RbNaCuBr4 (space group P-1) / r2SCAN+rVV10 / hole mass (at 12° from b) 5.2 m_e / hole mass (at 11° from [11−1]) 22 m_e / hole mass (at 19° from [1−11]) 35 m_e
Na2SrMnV2O8 (space group P21/c) / r2SCAN+U / hole mass (along c) 2.4 m_e / hole mass (along b) 7.8 m_e